Crystal & Space group & Method & Result \\
\hline
zirconium silicon selenide & P4/nmm, #129 & DFT-PBEsol & cell volume (6 atoms) 107.9 Å³; volume per atom 17.98 Å³ \\
TaNbTe2I2 & Imm2 & r2SCAN+rVV10 & cell volume 696.2 Å³; number of atoms in the cell 24 \\
cadmium metastannate & Pnma, #62 & MACE-MPA-0 (machine-learned potential) & cell volume 251.0 Å³; number of atoms in the cell 20; volume per atom 12.55 Å³ \\
Pt2HfMgSr & F222, #22 & mBEEF & cell volume 441.9 Å³; number of atoms in the cell 20 \\
RuCo2ZrB & P4/mmm, #123 & DFT-r2SCAN & cell volume (5 atoms) 61.85 Å³ \\
GaInAs2 & Cmmm, #65 & r2SCAN-L & cell volume 435.8 Å³; number of formula units Z 4; volume per atom 27.24 Å³ \\
Zr4AlSn & P-6m2 & DFT-PBE & cell volume 130.0 Å³; number of formula units Z 1 \\
Ni3Pt3Co & Imm2, #44 & DFT-r2SCAN & cell volume 180.1 Å³; number of atoms in the cell 14 \\
Mo2Hf4La & P3, #143 & DFT-r2SCAN & cell volume (77 atoms) 1702 Å³ \\
Al5PSb4 & Imm2, #44 & DFT-r2SCAN & cell volume 548.6 Å³; number of formula units Z 2 \\
Zn4BeSe4Te & Imm2, #44 & DFT-r2SCAN & cell volume 453.4 Å³; number of atoms in the cell 20 \\
TiMnInC & P63mc & DFT-r2SCAN & cell volume (Z = 2) 115.1 Å³; volume per atom 14.39 Å³ \\
magnesium polonide & P63mc, #186 & DFT-HSE06 & cell volume 147.6 Å³; number of atoms in the cell 4 \\
CaCu3SiGe3O12 & R-3 & GAM & cell volume (hexagonal axes) 582.3 Å³; number of formula units Z 3 \\
Ti2HfN4 & Pnma, #62 & DFT-r2SCAN & cell volume (28 atoms) 286.2 Å³; volume per atom 10.22 Å³ \\
TiZrSi2 & Pmn21, #31 & DFT (LDA) & cell volume 124.4 Å³; number of formula units Z 2 \\